DFT results

## Cu2ZnTi2Ta2O12 in P1
r²SCAN+U results
net magnetic moment per f.u.: 0.00 μB

## Al6Fe6Zr in Immm, #71
r2SCAN results
net magnetic moment per f.u.: 12.01 μB

## Si16SeS31 in C2
B3LYP results
net magnetic moment per f.u.: 0.00 μB

## NiCoRh4Mo2 in Ima2, #46
HSE06 results
remark: another spin order may be lower
net magnetic moment per f.u.: 2.47 μB

## PaCe3Na3S8 in R-3m, #166
r²SCAN+rVV10 results
net magnetic moment per f.u.: 4.00 μB

## Pt2Mo in Immm, #71
r2SCAN results
net magnetic moment per f.u.: 0.00 μB

## V5MgO12 in C2, #5
SOGGA results
remark: another spin order may be lower
net magnetic moment per f.u.: 3.00 μB

## Au2U in Cmmm, #65
PBEsol results
net magnetic moment per f.u.: 0.00 μB